Simulation summary

sodium tetrathiotantalate [P-43m] was studied in GGA-PBEsol, where its VRH Poisson's ratio equals 0.308, its polycrystalline longitudinal elastic wave velocity vl equals 2.718 km/s, its transverse sound velocity vt of the polycrystalline aggregate equals 1.431 km/s and its Debye temperature from elastic wave velocities equals 138.6 K. Within r2SCAN with HSE06 band edges, the point defect H_{i} in double perovskite lanthanum magnesium titanate (remark: further charges may be stable) is found to have a (+/-) transition level above the valence band of 4.05 eV and a (+/-) transition level below the conduction band of 0.89 eV. Within r2SCAN+rVV10, YbSc2ZrS6 [C2/m] is found to have a density of 4.06 g/cm³, a formation energy with respect to competing phases of -12 meV per atom, a crystal binding energy relative to isolated atoms of 5.68 eV/atom and a DOS(EF) of 0.32 per eV per atom. Within r2SCAN meta-GGA, Sc4InAlN2 [P-6m2] is found to have an absorptive part of the interband relative permittivity at 3 eV of 8.3 and an absorptive part of the interband relative permittivity at 5 eV of 7.6. MgZn2S2Te [Imm2] was studied in GGA-PBEsol, where its lowest optical-branch frequency at the BZ center (negative for an imaginary mode) equals 52.02 cm^-1. elpasolite Cs2NaLaCl6 [Fm-3m] was studied in r2SCAN+rVV10, where its linear pressure coefficient of Eg equals 110 meV/GPa, its computed hydrostatic deformation potential of the gap (dE_g/dlnV) equals -2.49 eV, its computed aV (lowest direct gap) equals -2.49 eV and its modulus of hydrostatic compression equals 22.6 GPa. Ni14CuSn [Amm2] was studied in r2SCAN meta-GGA, where its D(EF) with spin-orbit interaction equals 1.13 per eV per atom. Within r2SCAN+rVV10, C8H10Br3NO8Pb [P-1] is found to have a N 2p PDOS per atom integrated over occupied states of 4.1, a normalized first moment of the occupied N 2p projected density of states about the VBM of -5.82 eV, a H 1s PDOS per atom integrated over occupied states of 0.4, a normalized first moment of the occupied H 1s projected density of states about the VBM of -8.24 eV, a Pb 6s PDOS per atom integrated over occupied states of 1.9 and a normalized first moment of the occupied Pb 6s projected density of states about the VBM of -6.30 eV.